DFT results

When Hg3Mg3Se4Te2 [P3m1] is calculated with PBEsol, the volume of the conventional unit cell (Z = 1) is 355.4 Å³ and the volume per atom is 29.62 Å³. We ran r2SCAN on scheelite-type calcium molybdenum oxide [I4_1/a] and found that its unit cell volume is 310.8 Å³ and its number of atoms in the cell is 24. When Sn3HgSbP [Imm2] is calculated with r2SCAN+rVV10, the volume of the conventional unit cell (Z = 2) is 376.1 Å³. When IrAgCs2Cl6 [P-3m1] is calculated with PET-OMat-S (machine-learned potential), the unit cell volume is 327.3 Å³, the number of formula units Z is 1 and the volume per atom is 32.73 Å³.